Simulation summary

Within r2SCAN, BaGa4O12Sb2 (space group I4/m) is found to have an rms displacement of Ba along c at 298 K of 0.109 Å, a 298 K rms displacement ⟨u_⊥c²⟩^(1/2) of barium atoms of 0.104 Å, an rms displacement of Ga along c at 298 K of 0.056 Å, a 298 K rms displacement ⟨u_⊥c²⟩^(1/2) of gallium atoms of 0.067 Å, an rms displacement of Sb along c at 298 K of 0.049 Å and a 298 K rms displacement ⟨u_⊥c²⟩^(1/2) of antimony atoms of 0.060 Å.
Within r²SCAN+rVV10, ordered HgSn0.5Si0.5As2 (space group I-4) is found to have an rms displacement of As along c at 298 K of 0.125 Å and a 298 K rms displacement ⟨u_⊥c²⟩^(1/2) of arsenic atoms of 0.113 Å.
Within r2SCAN, HfCuSi2 (space group P4/nmm) is found to have an rms displacement of Hf along c at 298 K of 0.057 Å, a 298 K rms displacement ⟨u_⊥c²⟩^(1/2) of hafnium atoms of 0.058 Å, an rms displacement of Cu along c at 298 K of 0.080 Å, a 298 K rms displacement ⟨u_⊥c²⟩^(1/2) of copper atoms of 0.070 Å, an rms displacement of Si along c at 298 K of 0.078 Å and a 298 K rms displacement ⟨u_⊥c²⟩^(1/2) of silicon atoms of 0.068 Å.
GaK2NaP2 (space group Ibam) was studied in r²SCAN+rVV10, where its rms displacement of Ga along the a axis at 298 K equals 0.102 Å, its u_rms(Ga) along b at 298 K equals 0.105 Å, its rms displacement of Ga along c at 298 K equals 0.093 Å, its rms displacement of P along the a axis at 298 K equals 0.107 Å, its u_rms(P) along b at 298 K equals 0.114 Å and its rms displacement of P along c at 298 K equals 0.098 Å.